CsCaRhF6 (Imma) / r²SCAN / electron band mass: 1.90 m0
C12H12N4NiO4 (Fddd, no. 70) / r2SCAN+rVV10 / net magnetic moment μ: 0.0 Bohr magnetons per atom
Ge2SSeTe2 (P3m1), on the lattice of Sn2SSeTe2 / BEEF-vdW (remark: doubtful: it relaxed to a cell whose proportions differ from the given one's by over 8%) / density of states within about 0.2 eV of the Fermi energy: 0.791 states/eV per atom
In2Te3 (I41md), Zn on In's site, in the growth that favours it most / r2SCAN+rVV10 with HSE06 band edges (remark: further charges may be stable) / defect formation enthalpy with the Fermi energy at midgap: 0.49 eV